First-principles data

Q: What does r²SCAN give for orthorhombic Cu4Sr3Ge4 in Immm?
A: The 300 K resistivity of 8-nm-wide square nanowires calculated with the r²SCAN functional is 37.5 micro-ohm cm.

Q: What does r²SCAN give for cubic Ni2LiSi in Fm-3m?
A: The 300 K resistivity of 8-nm-wide square nanowires calculated with the r²SCAN functional is 15.2 micro-ohm cm.